{"compound": "InGaSn2O6", "space_group": "R3", "method": "SevenNet-0 (machine-learned potential)", "unit cell volume (hexagonal axes) [Å³]": 392.0, "number of atoms in the cell": 30}
{"compound": "Pt₄Ir₄W₃Ta", "space_group": "C2/m, No. 12", "method": "r²SCAN", "unit cell volume (Z = 2) [Å³]": 361.9, "volume per atom [Å³]": 15.08}
{"compound": "GeSb₈Te", "space_group": "Cm, No. 8", "method": "r2SCAN+D4", "unit cell volume (20 atoms) [Å³]": 604.6}
{"compound": "iron(II) sulfide", "space_group": "Imm2, No. 44", "method": "r2SCAN+rVV10", "unit cell volume [Å³]": 234.7, "number of formula units Z": 8, "volume per atom [Å³]": 14.67}
{"compound": "TiCl2", "space_group": "Fm-3m", "method": "GGA-PBEsol", "unit cell volume [Å³]": 229.0, "number of formula units Z": 4}
{"compound": "Sn₂V₆O", "space_group": "Fm-3m, No. 225", "method": "PET-OMat-S (machine-learned potential)", "unit cell volume (36 atoms) [Å³]": 605.0}
{"compound": "InAu₆Ba₁₂", "space_group": "Im-3, No. 204", "method": "r²SCAN", "unit cell volume [Å³]": 1560, "number of atoms in the cell": 38}
{"compound": "Ti₃Mn₅Ca₇SrO₂₂", "space_group": "P1, No. 1", "method": "r2SCAN+U", "unit cell volume (38 atoms) [Å³]": 447.6, "volume per atom [Å³]": 11.78}
{"compound": "GaZrCa", "space_group": "P4/nmm, No. 129", "method": "HSE12s+SOC", "unit cell volume [Å³]": 158.2, "number of atoms in the cell": 6, "volume per atom [Å³]": 26.36}
{"compound": "Nb₄Sr₂Ba₃O₁₅", "space_group": "P3m1, No. 156", "method": "r²SCAN", "unit cell volume [Å³]": 335.9, "number of atoms in the cell": 24}
{"compound": "ZnMg₂P₂", "space_group": "P-3m1, No. 164", "method": "r²SCAN", "unit cell volume [Å³]": 182.7, "number of formula units Z": 2, "volume per atom [Å³]": 18.27}
{"compound": "PbSnH4", "space_group": "P4/nmm", "method": "r2SCAN+rVV10", "unit cell volume [Å³]": 158.2, "number of atoms in the cell": 12}
{"compound": "Si₃Ge₂C", "space_group": "Imm2, No. 44", "method": "HSE", "unit cell volume [Å³]": 202.9, "number of atoms in the cell": 12}
{"compound": "AlGa₃BN₅", "space_group": "R3m, No. 160", "method": "r2SCAN+SOC", "unit cell volume (hexagonal axes) [Å³]": 304.1, "number of formula units Z": 3}
{"compound": "ZnNiH3", "space_group": "Pm-3m", "method": "PET-OMat-S (machine-learned potential)", "unit cell volume (Z = 1) [Å³]": 36.54}
{"compound": "silver gallium oxide", "space_group": "P4/mmm, No. 123", "method": "LDA", "unit cell volume (Z = 1) [Å³]": 48.09}
{"compound": "SnIn₃Sr₃Ge₂H₃", "space_group": "R3, No. 146", "method": "r²SCAN", "unit cell volume (hexagonal axes, Z = 3) [Å³]": 824.5}
{"compound": "Al₁₁NiTa₄", "space_group": "C222, No. 21", "method": "LDA", "unit cell volume (32 atoms) [Å³]": 481.1, "volume per atom [Å³]": 15.03}
{"compound": "BaNi2Sb2", "space_group": "I4/mmm", "method": "r²SCAN", "unit cell volume [Å³]": 229.4, "number of atoms in the cell": 10}
{"compound": "C₄H₁₂Cl₆O₄Ta₂", "space_group": "P-1, No. 2", "method": "r2SCAN+D3(BJ)-ATM", "unit cell volume (28 atoms) [Å³]": 377.0}
{"compound": "Na₄BrF₃", "space_group": "Pm-3m, No. 221", "method": "GGA-PBE", "unit cell volume [Å³]": 141.5, "number of formula units Z": 1, "volume per atom [Å³]": 17.69}
{"compound": "ordered HgW₀.₅Mo₀.₅N₂", "space_group": "P-6m2, No. 187", "method": "r²SCAN", "unit cell volume (8 atoms) [Å³]": 104.3}
{"compound": "InKCs₂P₂", "space_group": "Ibam, No. 72", "method": "HSE", "unit cell volume [Å³]": 841.7, "number of atoms in the cell": 24, "volume per atom [Å³]": 35.07}
{"compound": "Ir₂BaP₂", "space_group": "I4/mmm, No. 139", "method": "r²SCAN", "unit cell volume [Å³]": 199.6, "number of atoms in the cell": 10}
{"compound": "In4LiF5", "space_group": "R-3m", "method": "GGA-PBEsol", "unit cell volume (hexagonal axes) [Å³]": 451.8, "number of atoms in the cell": 30}
{"compound": "TiCaN₂", "space_group": "R-3m, No. 166", "method": "GGA-PBEsol", "unit cell volume (hexagonal axes, Z = 3) [Å³]": 135.8, "volume per atom [Å³]": 11.32}
{"compound": "Mg4B2O3", "space_group": "P-3m1", "method": "r²SCAN", "unit cell volume (Z = 1) [Å³]": 85.05}
{"compound": "ScZr2P", "space_group": "Cmcm", "method": "r²SCAN", "unit cell volume [Å³]": 323.7, "number of atoms in the cell": 16, "volume per atom [Å³]": 20.23}
{"compound": "Zn₂PtMn", "space_group": "Fm-3m, No. 225", "method": "r²SCAN", "unit cell volume (16 atoms) [Å³]": 225.1, "volume per atom [Å³]": 14.07}
{"compound": "CoLaGe₂", "space_group": "Cmcm, No. 63", "method": "GGA-PBEsol", "unit cell volume (Z = 4) [Å³]": 298.6}
{"compound": "MgNaAs", "space_group": "R-3m, No. 166", "method": "rev-vdW-DF2", "unit cell volume (hexagonal axes, 18 atoms) [Å³]": 421.6, "volume per atom [Å³]": 23.42}
{"compound": "WRhCu4", "space_group": "F-43m", "method": "HSE", "unit cell volume [Å³]": 296.8, "number of atoms in the cell": 24}